Simulation summary

Formula	Symmetry	System	Functional	Remark	Result
Al2In3P5	R-3m	-	r2SCAN	-	N(E) within ~0.2 eV of E_F 0.428 states/eV per atom
Pt2Ni3Al5	P2/m	+2.4% uniaxial strain along [001]	PBEsol	-	N(E) within ~0.2 eV of E_F 0.360 states/eV per atom; energy difference ΔE with respect to the unstrained lattice 2.503 meV atom⁻¹; uniaxial tensile stress (negative in compression) 2.245 GPa
AuBa2Zn	P3m1	-	rSCAN	-	N(E) within ~0.2 eV of E_F 1.068 states/eV per atom
Cu2In2IrPdZr2	P-4m2	-	LDA	-	N(E) within ~0.2 eV of E_F 0.556 states/eV per atom
Al2PtSiSr	I4mm	-	PBEsol	-	N(E) within ~0.2 eV of E_F 0.373 states/eV per atom; VRH shear modulus G 48.92 GPa; isotropic Young's modulus in the Voigt–Reuss–Hill (VRH) scheme 124.8 GPa; elastic constant C11 142.6 GPa; elastic constant C12 52.58 GPa; elastic constant C13 72.65 GPa
Mo4Nb	R-3m	-	r2SCAN-L	-	N(E) within ~0.2 eV of E_F 0.504 states/eV per atom
Al2FeIr2MnTa2	P-4m2	-	LDA	-	N(E) within ~0.2 eV of E_F 0.267 states/eV per atom; spin polarization ratio near the Fermi energy 60.21 %; VRH shear modulus G 109.2 GPa; isotropic Young's modulus in the Voigt–Reuss–Hill (VRH) scheme 287.6 GPa; elastic constant C11 416.5 GPa; elastic constant C12 166.3 GPa
Sn2Ge4SiC	Fmm2	-	HSE03	-	N(E) within ~0.2 eV of E_F 0.015 states/eV per atom
Mn7Ru	I4/mmm	on the lattice of V7Ru	PBEsol	-	N(E) within ~0.2 eV of E_F 2.124 states/eV per atom; spin polarization ratio near the Fermi energy 62.35 %; maximum site-projected spin moment 2.381 Bohr magnetons
La2PTe	P4/mmm	-	r2SCAN	-	N(E) within ~0.2 eV of E_F 0.386 states/eV per atom; Fermi velocity averaged over the Fermi surface 6.785 10⁵ m/s; Drude ħω_p (rms average over x, y and z) 4.062 eV; ω_p (basal plane) 4.109 eV; free-carrier plasma energy in the c direction 3.966 eV; direction-averaged ρλ 21.46 10⁻¹⁶ Ω m²
SrCd3O4	Pm-3m	on the lattice of SrCa3O4	WC	-	N(E) within ~0.2 eV of E_F 0.185 states/eV per atom
Ag4NiRh	Pmmm	-	BLYP	-	N(E) within ~0.2 eV of E_F 0.761 states/eV per atom; spin polarization ratio near the Fermi energy -19.09 %; maximum site-projected spin moment 0.449 Bohr magnetons
TiS	P-6m2	-	PBEsol	-	N(E) within ~0.2 eV of E_F 0.189 states/eV per atom; Fermi velocity averaged over the Fermi surface 2.224 10⁵ m/s
Nb2Pd (100) surface	Fmmm	film 5.4 angstroms in thickness	r2SCAN	-	N(E) within ~0.2 eV of E_F 0.778 states/eV per atom
Ir3Pb4	R-3m	-	r2SCAN	-	N(E) within ~0.2 eV of E_F 0.497 states/eV per atom
AuCuSi2Sr (100) surface	I-4m2	film 8.5 angstroms in thickness	r2SCAN+SOC	-	N(E) within ~0.2 eV of E_F 0.361 states/eV per atom
AlO6Sr2Zr	Fm-3m	fixed Sr2TiAlO6 cell	PBEsol	-	N(E) within ~0.2 eV of E_F 0.437 states/eV per atom
Ag2Al4CuIr	P3m1	uniaxial [11-20] strain of -0.8%	HSE06	-	N(E) within ~0.2 eV of E_F 0.185 states/eV per atom; energy difference ΔE with respect to the unstrained lattice 0.463 meV atom⁻¹; uniaxial tensile stress (negative in compression) -1.080 GPa
Mo3Nb2 (100) surface	C2/m	film 6.5 angstroms in thickness	PBEsol	doubtful	N(E) within ~0.2 eV of E_F 1.079 states/eV per atom
bcc Ta	-	(111) in-plane biaxial strain of -0.5%	HSE06	-	N(E) within ~0.2 eV of E_F 1.065 states/eV per atom; Fermi velocity averaged over the Fermi surface 7.110 10⁵ m/s; energy difference ΔE with respect to the unstrained lattice 0.486 meV atom⁻¹; mean in-plane stress σ_∥ (positive = tensile) -1.433 GPa
NiSn	P63/mmc	-	r2SCAN	-	N(E) within ~0.2 eV of E_F 0.496 states/eV per atom; Fermi velocity averaged over the Fermi surface 7.368 10⁵ m/s
Co3W	P4/mmm	-	vdW-DF2	-	N(E) within ~0.2 eV of E_F 1.114 states/eV per atom; spin polarization ratio near the Fermi energy -43.30 %; maximum site-projected spin moment 1.747 Bohr magnetons
Ti3VCrN5	R3m	-	AM05	-	N(E) within ~0.2 eV of E_F 0.503 states/eV per atom; spin polarization ratio near the Fermi energy 5.48 %; maximum site-projected spin moment 2.037 Bohr magnetons
tetragonal C2Y	-	[100]–[001] shear strain: +1.8%	HISS	-	N(E) within ~0.2 eV of E_F 0.211 states/eV per atom; Fermi velocity averaged over the Fermi surface 10.87 10⁵ m/s; energy difference ΔE with respect to the unstrained lattice 0.306 meV atom⁻¹; τ_shear 0.404 GPa
Fe3MoSi2	P4/mmm	uniaxial [001] strain of +0.8%	vdW-DF-C09	-	N(E) within ~0.2 eV of E_F 0.605 states/eV per atom; energy difference ΔE with respect to the unstrained lattice 0.761 meV atom⁻¹; uniaxial tensile stress (negative in compression) 2.433 GPa
Al3Cu4Ti	P4/mmm	-	LDA	-	N(E) within ~0.2 eV of E_F 0.336 states/eV per atom
Co5Pt4Ni	Pmmm	-	r2SCAN+rVV10	-	N(E) within ~0.2 eV of E_F 0.709 states/eV per atom; spin polarization ratio near the Fermi energy -55.71 %; maximum site-projected spin moment 2.131 Bohr magnetons; orbital magnetic moment μ_L of the most magnetic species 0.083 Bohr magnetons
Pt2RhSc	P4/mmm	-	PBEsol	-	N(E) within ~0.2 eV of E_F 0.808 states/eV per atom; Fermi velocity averaged over the Fermi surface 4.346 10⁵ m/s
PdTa (110) surface	P4/mmm	film 7.9 angstroms in thickness	PBEsol	-	N(E) within ~0.2 eV of E_F 1.181 states/eV per atom
Co2PbV	Fm-3m	-	HSE12s	-	N(E) within ~0.2 eV of E_F 0.286 states/eV per atom; spin polarization ratio near the Fermi energy 25.12 %; maximum site-projected spin moment 2.579 Bohr magnetons
Ag3IrNi4	P3m1	-	r2SCAN	-	N(E) within ~0.2 eV of E_F 0.792 states/eV per atom; spin polarization ratio near the Fermi energy -55.27 %; maximum site-projected spin moment 0.865 Bohr magnetons
InSc2Zn	P4/mmm	-	rMS-RPBEl	-	N(E) within ~0.2 eV of E_F 0.716 states/eV per atom; Fermi velocity averaged over the Fermi surface 3.132 10⁵ m/s